Calculated properties

[mBEEF] CoHgS₂ in R3̄m, No. 166: cell volume V (hexagonal axes) = 223.1 Å³, number of formula units Z = 3